First-principles data

LiCuGe₃Te₄ [R3m]; r²SCAN+D4; volume of the unit cell (hexagonal axes, Z = 3) 676.6 Å³
YBiAl2O6 [Pmc21]; r²SCAN; unit-cell volume 210.2 Å³; number of formula units Z 2
wurtzite BP; WC; conventional cell volume (4 atoms) 46.98 Å³; volume per atom 11.74 Å³
UCu₄Si₂ [Cmmm]; r²SCAN; unit cell volume (14 atoms) 204.3 Å³; volume per atom 14.59 Å³
ZrIrSi [P6̄2m]; MACE-MPA-0 (machine-learned potential); unit cell volume 145.5 Å³; number of formula units Z 3
CuSiO₃ [P2₁/c]; r²SCAN+U; unit cell volume 444.8 Å³; number of formula units Z 8; volume per atom 11.12 Å³
In₂GeSTe₂ [P3m1]; PET-OMat-S (machine-learned potential); unit cell volume (6 atoms) 164.1 Å³
Ag₂HgSnS₄ [I4̄2m]; r²SCAN; volume of the conventional unit cell (16 atoms) 395.5 Å³
CuMg4O5 [P-1]; r²SCAN+U+rVV10; cell volume V (10 atoms) 92.80 Å³
ordered Cs₀.₅Rb₀.₅Li₂As₀.₅P₀.₅ [Pmm2]; r²SCAN+rVV10; unit cell volume (8 atoms) 198.0 Å³
Sr₂Pb₂MnFeTaWO₁₂ [Cc]; r²SCAN; unit cell volume 1046 Å³; number of atoms in the cell 80
PdBiSn [R3m]; r²SCAN; unit-cell volume (hexagonal axes, Z = 3) 221.5 Å³; volume per atom 24.61 Å³
InBAsSb [R3m]; revPBE; volume of the unit cell (hexagonal axes, 12 atoms) 289.4 Å³
2H-CuInO₂; GGA-PBEsol; volume of the conventional unit cell 108.4 Å³; number of atoms in the cell 8
plattnerite (PbO₂); PET-OMATPES (a learned potential that was trained on r²SCAN), at its own relaxed structure and not DFT's; unit-cell volume 85.08 Å³; number of atoms in the cell 6
GaAlAs2 [R3m]; GGA-PBEsol; conventional cell volume (hexagonal axes) 547.4 Å³; number of atoms in the cell 24
Sr₃BiO₅ [P1]; r²SCAN; unit cell volume 616.3 Å³; number of atoms in the cell 36; volume per atom 17.12 Å³
C1b NiMnSb; DFT-LDA; unit-cell volume (12 atoms) 192.3 Å³
SmBe₂ScS₅ [Pnma]; r²SCAN+rVV10; cell volume 656.3 Å³; number of atoms in the cell 36
Ni2Ga3 [P-3m1]; GGA-PBEsol; unit cell volume (Z = 1) 67.56 Å³
CsCl-type LaMg; optB86b-vdW; conventional cell volume 60.76 Å³; number of atoms in the cell 2
Rh₂InSn₂ [P3̄m1]; r²SCAN; unit cell volume 96.85 Å³; number of formula units Z 1; volume per atom 19.37 Å³
PtTiCu₂ [Cmmm]; r²SCAN; cell volume 109.2 Å³; number of atoms in the cell 8
Y₄RuCo [I422]; BLYP; volume of the unit cell (12 atoms) 299.0 Å³